| Formula | Symmetry | System | Functional | Remark | Result |
|---|---|---|---|---|---|
| ZrP2O7 | Pnnm | Mn on Zr's site | r2SCAN with HSE06 band edges | further charges may be stable; The perfect crystal gains by a distortion that a defect or a carrier set off in another calculation, so it is probably unstable at 0 K, and these numbers are for the undistorted form | zero phonon line (hole capture at charge -2) 3.50 eV; relaxation energy (hole capture at charge -2) 1.55 eV; mean phonon energy (hole capture at charge -2) 61 meV; classical barrier to nonradiative capture (hole capture at charge -2) 0.62 eV; emission peak if radiative (hole capture at charge -2) 1.95 eV; emission width at 300 K (hole capture at charge -2) 0.79 eV |
| HgSnS2 | P4/mmm | - | r2SCAN+rVV10 | - | bulk modulus 71 GPa |
| WSi2N4 | P63/mmc | - | HSE06 hybrid DFT | - | computed least direct gap 3.00 eV; computed band gap with spin-orbit coupling 2.55 eV |
| HfW gate on amorphous ZrO2 | - | - | r2SCAN with HSE06 band edges | a learned potential made the glass; doubtful | hole barrier 4.215 eV |